Simulation summary

[r2SCAN and r2SCAN+rVV10] HgCd2S3 (#36) (remark: signs depend on the cell's orientation): ions' part of the Pockels coefficient (r33) = 4.32 pm/V, ions' part of the Pockels coefficient (r23) = -2.17 pm/V, ions' part of the Pockels coefficient (r42) = -1.41 pm/V, ions' part of the Pockels coefficient (r51) = -1.39 pm/V, ions' part of the Pockels coefficient (r13) = -1.28 pm/V
[r2SCAN meta-GGA] Sr2AuN (#63): electrons per atom (filled shells, Au 5d) = 9.9, band centre from the Fermi level (filled shells, Au 5d) = -3.98 eV, electrons per atom (filled shells, N 2p) = 4.8, band centre from the Fermi level (filled shells, N 2p) = -0.83 eV
[r2SCAN meta-GGA] ZnPdTeO6 (#163): electron Frohlich coupling = 1.92, electron polaron binding = 94 meV, electron polaron mass = 1.7 m_e, hole Frohlich coupling = 3.46, hole polaron binding = 181 meV, mean longitudinal polar phonon = 48 meV
[PET-OMat-S (machine-learned potential)] perovskite YCrO3, uniaxially strained by +1.6% along [100] (remark: not the ground state): energy relative to the unstrained cell = 2.139 meV/atom, uniaxial stress, positive in tension = 3.811 GPa
[r2SCAN+rVV10] Na2SrCaCl6 (#146): mean Bader charge (Na) = 0.88 e, mean Bader charge (Sr) = 1.63 e, mean Bader charge (Ca) = 1.61 e, mean Bader charge (Cl) = -0.83 e
[r2SCAN meta-GGA] MgSeO3 (#62): bulk over shear modulus = 1.82, longitudinal sound speed = 6.17 km/s, transverse sound speed = 3.48 km/s, mean sound speed = 3.87 km/s, Debye temperature = 480 K, minimum lattice thermal conductivity = 1.3 W/(m K)
[r2SCAN meta-GGA] the interface of Ag(110) on GaAs(110) (remark: an idealized interface; this method failed its lab check on Si and Ge): electron barrier = 0.58 eV, hole barrier = 0.38 eV
[r2SCAN meta-GGA] La2Pt4InGe3 (P-4m2): resistivity times mean free path along worst axis = 39.5 ×10⁻¹⁶ Ω m²
[r2SCAN meta-GGA] LaGaF (#166): mean Bader basin volume (La) = 22.6 Å³, mean Bader basin volume (Ga) = 24.4 Å³, mean Bader basin volume (F) = 14.7 Å³
[r2SCAN+rVV10 with HSE06 band edges] Cm ScAl3N4(010) [wurtzite (11-20)] on P63mc AlN(11-20): valence offset (film less substrate) = -0.00118 eV, conduction offset (film less substrate) = -0.606 eV
[DFT (PBEsol)] Ca4Ga3Ge (#25): formation energy = -0.55 eV per atom
[r2SCAN meta-GGA] LiYF4 (I41/a): highest polar longitudinal frequency = 587 cm-1
[r2SCAN meta-GGA] ScMnGa (#194): states at the Fermi level per eV per atom of its element (Sc 3d) = 0.91, states at the Fermi level per eV per atom of its element (Mn 3d) = 0.59, states at the Fermi level per eV per atom of its element (Ga 4s) = 0.015, states at the Fermi level per eV per atom of its element (Ga 4p) = 0.25
[r2SCAN meta-GGA] Mg3Ag2Ga3 (#63): electrons per atom (filled shells, Ag 4d) = 9.8, band centre from the Fermi level (filled shells, Ag 4d) = -5.72 eV, electrons per atom (filled shells, Ga 4s) = 1.5, band centre from the Fermi level (filled shells, Ga 4s) = -6.46 eV, electrons per atom (filled shells, Ga 4p) = 3.0, band centre from the Fermi level (filled shells, Ga 4p) = -2.96 eV
[r2SCAN meta-GGA] MoFeSb (#216): reflectance (450 nm) = 51 %, reflectance (550 nm) = 51 %, reflectance (633 nm) = 61 %, reflectance (650 nm) = 62 %
[DFT (PBEsol)] InAl2As2P (#6) (remark: without LO-TO splitting): highest zone-center phonon frequency = 425 cm⁻¹
[r2SCAN+U+rVV10] MnCr2O8 (#147): bulk modulus = 31 GPa
[HSE12s] HfTaN2 (P-3m1), (10-10) surface, 7.7 Å film: theoretical band gap = 0.00 eV
[HSE06 hybrid DFT] Rb2CrSnBr6 (I4/mmm): sizes of the largest moments within atomic spheres (Cr) = 3.56 μB
[a dielectric-dependent hybrid+SOC] interface of β-(InxGa1−x)2O3 (x = 0.125) with β-(AlxGa1−x)2O3 (x = 0.125), strained to β-Ga2O3 (−201) (remark: this method failed a lab check: barrier for holes): hole barrier from the first layer into the second = 0.167 eV
[r2SCAN meta-GGA] ordered Mg0.5Zn0.5S (#115): volume = 21.1 Å³ per atom
[SevenNet-0 (machine-learned potential)] LaNiO2 (#123), -3% biaxial strain in (100), no Poisson relaxation (remark: without LO-TO splitting): highest zone-center phonon frequency = 507 cm⁻¹
[r2SCAN+rVV10] C2/c BiVO4(010)/I4/mmm Ba2ZrS4(001): work of separation = 0.965 J/m², shortest distance across = 2.74 Å, interface dipole = 1.89 eV
[DFT-LDA] Al4P2AsSb (Amm2): volume = 22.6 Å³ per atom
[DFT (PBEsol)] Zn2Cd2STe3 (C2): bulk modulus = 50 GPa
[HSE06 hybrid DFT] Mg2BrCl3 (R-3m), interstitial Mg (remark: further charges may be stable): transition level above valence band (+2/+1) = 4.90 eV, transition level below conduction band (+2/+1) = 1.62 eV, transition level above valence band (+1/0) = 5.52 eV, transition level below conduction band (+1/0) = 1.00 eV
[r2SCAN+rVV10] AgInHfS4 (#74), neutral Hf vacancy, 56-atom host supercell, chemical potentials taken from the elemental phases: formation energy = 9.45 eV
[r2SCAN+rVV10] Tl6SeI4 (#128) (remark: without LO-TO splitting): highest zone-center phonon frequency = 123 cm⁻¹
[PBEsol+DMFT] CuBGe4N4 (#215): largest lasting moment of a d shell in the paramagnet = 0.000 μB, largest instantaneous moment of a d shell = 0.371 μB
[r2SCAN+SOC] vacancy-ordered double perovskite K2PtBr6 (remark: The undoped crystal's own electrons and holes change the coefficient by 10 μV/K or more up to 10¹⁸ per cm³ at 900 K, and the second set's often at heavier doping and lower temperature too. Those values hang on the gap, and on giving electrons and holes the same relaxation time. r2SCAN usually makes a gap too narrow. HSE06 gives these bands a gap of 1.94 eV): undoped conductivity over relaxation time (600 K) = 0.00011 ×10¹⁸ per Ω m s, undoped conductivity over relaxation time (900 K) = 0.010 ×10¹⁸ per Ω m s
[r2SCAN+rVV10] Pnma PtSi(101)/P63/mmc Zr2InN(0001): work of separation = 4.32 J/m², shortest distance across = 2.61 Å, contact potential = 0.469 eV
[DFT (PBEsol)] C54 TiGe2: density = 6.90 g/cm³, energy above competing phases = -60 meV/atom, states at Fermi level = 0.36 per eV per atom [lab value: density 6.69 g/cm³ (TiSi2 type, X-ray)]